compound & symmetry & theory & distance to the convex hull [meV per atom] & E_coh [eV per atom] & electronic density of states at the Fermi level N(EF) [per eV per atom] & unrenormalised electronic heat capacity coefficient [mJ/(mol K²)] & calculated density [g/cm3] \\
\hline
Nb2VIn & P4/mmm, no. 123 & DFT (r2SCAN) & 88 & 5.01 & 0.54 & 5.08 & 8.24 \\
Y2Ni3Rh & R-3m & DFT (r2SCAN) & 36 & 5.09 & 0.98 & 13.86 & 8.05 \\